Calculated properties

PuPt2 (space group Fd-3m) was studied in r2SCAN, where its volume of the conventional unit cell (Z = 8) equals 456.9 Å³.
Within HSE06, Ba1 Rh2 Sn1 (space group No. 166) is found to have a unit-cell volume (hexagonal axes) of 294.2 Å³ and a number of formula units Z of 3.
Within r²SCAN+rVV10, Cs3 O1 Sb1 (space group No. 115) is found to have a cell volume V of 782.0 Å³ and a number of atoms in the cell of 20.
Within LDA, Mg1 Pb3 Se4 (space group No. 215) is found to have a volume of the conventional unit cell of 282.1 Å³ and a number of formula units Z of 1.